{"formula": "beta-Si3N4", "sg": "P63/m", "case": "C on Si's site next to a vacancy of Si", "xc": "DFT-r2SCAN", "remark": "the host may rearrange around C_Si–v_Si(-2); C_Si–v_Si(-4) may not be converged; C_Si–v_Si can rearrange into a lower defect", "transition level (2-/4-) above Ev [eV]": 2.69}
{"formula": "orthorhombic SrY2S4", "sg": "Pnma", "case": "Cl_{S} center, crystallographic site 4c, frac. coords. [0.48, 0.25, 0.28]", "xc": "r2SCAN with HSE06 band edges", "donor level (+/0) above Ev [eV]": 2.73, "donor level (+/0) below Ec [eV]": 0.03}